HSE06 hybrid DFT predicts that PdCdLiF₆ (space group P4₂nm, tetragonal) has a calculated least direct gap of 2.47 eV. r2SCAN+rVV10 predicts that Al₂Sr₃As₄ (space group C2/c, monoclinic) has a rms displacement at 298 K (Sr, a) of 0.101 Å, a rms displacement at 298 K (Sr, b) of 0.096 Å, a rms displacement at 298 K (Sr, c) of 0.123 Å, a rms displacement at 298 K (Al, a) of 0.092 Å, a rms displacement at 298 K (Al, b) of 0.087 Å and a rms displacement at 298 K (Al, c) of 0.094 Å. r2SCAN meta-GGA predicts that Au₁₂VMg₃ (space group P4/mmm, tetragonal) has a mean Bader charge (Mg) of 1.65 e, a mean Bader charge (V) of 1.21 e and a mean Bader charge (Au) of -0.51 e. r2SCAN meta-GGA gives La2PdN (space group Cmcm) an electrons per atom (filled shells, N 2p) of 3.9 and a band centre from the Fermi level (filled shells, N 2p) of -2.85 eV. r2SCAN+rVV10 gives a MnIr(110)/TaP(001) stack a shortest distance across of 2.42 Å. DFT (PBEsol) predicts that LuSi (space group Cmcm, orthorhombic) (in the HfSi lattice) has a lowest optical phonon at the zone centre (negative if imaginary) of 129.4 cm⁻¹. HSE06 hybrid DFT predicts that N₈H₈NaRhO₁₂ (space group Fm-3, cubic) has a calculated least direct gap of 4.56 eV and a calculated band gap with spin-orbit coupling of 4.47 eV. r2SCAN meta-GGA gives HgPdK₂H₆ (space group Fm-3m, cubic) a nearest neighbours (Pd–H) of 1.64 Å, a nearest neighbours (Hg–H) of 2.52 Å and a nearest neighbours (K–H) of 2.98 Å. r2SCAN meta-GGA gives GaInAu₂Sr (space group P4/nmm, tetragonal) a plasma frequency of 5.07 eV, a rms Fermi velocity of 7.38 ×10⁵ m/s, a resistivity times mean free path of 14.5 ×10⁻¹⁶ Ω m², a lowest plasma frequency of 3.29 eV, a highest plasma frequency of 5.75 eV and a resistivity times mean free path along best axis of 11.1 ×10⁻¹⁶ Ω m². r2SCAN meta-GGA gives PbZr3O4F6 (space group Fm-3m) an electron density of states mass of 3.6 m_e, an effective density of conduction states at 300 K of 1.7e+20 per cm³, a distance to the next conduction band of 0.51 eV, a hole mass of 0.86 m_e, a hole density of states mass of 0.85 m_e and an effective density of valence states at 300 K of 2e+19 per cm³. r2SCAN+rVV10 with HSE06 band edges predicts that Pmmn Cu3Sn(021) on P63/mmc MoSe2(0001) (remark: this method failed a lab check: a barrier's change between two metals on one substrate) has an electron barrier of 0.51 eV and a hole barrier of 0.89 eV. r2SCAN meta-GGA gives AlTiZrHf (space group I-4m2, tetragonal) (remark: metallic, and in good metals electrons carry most of the heat) a bulk over shear modulus of 1.85, a longitudinal sound speed of 4.75 km/s, a transverse sound speed of 2.66 km/s, a mean sound speed of 2.96 km/s, a Debye temperature of 328 K and a minimum lattice thermal conductivity of 0.77 W/(m K). r2SCAN + spin-orbit coupling gives Tl2TiBr6 (space group Fm-3m) a valence spin splitting of 0.00 meV, a valence spin splitting coefficient α of 0.00 eV Å, a conduction split off energy of 0.012 eV, a conduction spin splitting of 0.00 meV and a conduction spin splitting coefficient α of 0.00 eV Å. r2SCAN meta-GGA predicts that CoBaSi₂ (space group R-3m, rhombohedral) has a colour CIELAB (L*) of 67, a colour CIELAB (a*) of 2, a colour CIELAB (b*) of 6 and a colour CIELAB (C*) of 6. HSE06 hybrid DFT gives F on O's site next to a vacancy of Ti in anatase TiO2 (space group I41/amd) a binding energy (positive if they attract) (F_O(+1) + v_Ti(-4) → F_O–v_Ti(-3)) of 0.77 eV. rVV10 gives a two-dimensional structure of CoSeS (space group P3m1, trigonal) (2L) a cleavage energy of 0.7 J/m². r2SCAN+rVV10 with HSE06 band edges gives TiN(100) on a TaRuSb(100) substrate (remark: this method failed a lab check: a barrier's change between two metals on one substrate) an electron barrier of 0.541 eV and a hole barrier of 0.706 eV. r2SCAN meta-GGA gives Zn₃Cu₃Ni₂ (space group P-62m, hexagonal) a field gradient Vzz (Ni) of 0.39 ×10²¹ V/m², a field gradient's asymmetry (Ni) of 0.00, a quadrupole coupling size (Ni) of 1.51 MHz, a highest NQR line (Ni) of 0.756 MHz, a field gradient Vzz (Cu) of 1.60 ×10²¹ V/m² and a field gradient's asymmetry (Cu) of 0.57. r2SCAN meta-GGA predicts that GaPd₉Mn₂ (space group P4/mmm, tetragonal) has a formation energy of -0.4 eV per atom. r2SCAN+rVV10 with HSE06 band edges gives SrF₂(110) covered by orthorhombic perovskite BaTiO₃(010) a valence offset (film less substrate) of 3.02 eV and a conduction offset (film less substrate) of -2.54 eV. HSE06 + spin-orbit coupling gives holes in the valence band of ordered Ba₀.₂Ca₀.₈Te (space group C2/m, monoclinic) a Seebeck coefficient at 300 K (doping 1e+18 per cm³) of 450 μV/K, a Seebeck coefficient at 300 K (doping 1e+19 per cm³) of 257 μV/K, a Seebeck coefficient at 300 K (doping 1e+20 per cm³) of 94 μV/K and a Seebeck coefficient at 300 K (doping 1e+21 per cm³) of 22 μV/K. r2SCAN+rVV10 with HSE06 band edges predicts that interstitial S in TiS2 (space group R-3m) has a transition level above valence band (+2/0) of 0.38 eV and a transition level below conduction band (+2/0) of 0.28 eV. r2SCAN+rVV10 gives PtBa₄Sb₂ (space group I-42d, tetragonal) a volume of 38 Å³ per atom. r2SCAN with HSE06 band edges gives the point defect F(O) in Y₂SrSi₃O₁₀ (space group P-1, triclinic) (2i site at (0.03, 0.71, 0.04)) a transition level above valence band (+1/-1) of 5.48 eV and a transition level below conduction band (+1/-1) of 1.34 eV.